First-principles data

Calculations on Ba(OH)Cl (barium chloride hydroxide) in #186 with r²SCAN yield a unit cell volume of 176.4 Å³ and a number of formula units Z of 2.

Calculations on FeK₂O₃ in #63 with r²SCAN yield a unit cell volume (Z = 4) of 426.5 Å³.

With r²SCAN, we obtain for MnOs₂V in #225 a unit cell volume of 217.1 Å³ and a number of atoms in the cell of 16.

With r²SCAN, we obtain for Heusler MnRu₂Sn (remark: not the ground state) a unit cell volume (16 atoms) of 238.7 Å³.

Calculations on AlFeMnSi in #47 with r²SCAN yield a unit cell volume of 49.32 Å³ and a number of atoms in the cell of 4.

With rVV10, we obtain for MoS₂Se₂W in #8 a unit cell volume of 239.4 Å³, a number of formula units Z of 2 and a volume per atom of 19.95 Å³.

Calculations on Ge₂MoSi₂Zr in #12 with PET-OMAD-S (machine-learned potential) yield a unit cell volume of 187.0 Å³ and a number of atoms in the cell of 12.

Calculations on AlPO₄ (aluminum orthophosphate) in #82 with r²SCAN yield a unit cell volume of 185.0 Å³ and a number of atoms in the cell of 12.

Calculations on Ga2SiTe in I-42d with PET-OMat-S+D3(BJ) (machine-learned potential) yield a unit cell volume of 410.8 Å³ and a number of atoms in the cell of 16.

With r²SCAN, we obtain for Ba₈GeMn in #129 a unit cell volume of 1129 Å³ and a number of atoms in the cell of 20.

Calculations on O₆Sr₂TiV in #139 with HSE yield a unit cell volume of 232.0 Å³, a number of formula units Z of 2 and a volume per atom of 11.60 Å³.

Calculations on CNbRuZr in #186 with r²SCAN yield a unit cell volume of 117.0 Å³ and a number of atoms in the cell of 8.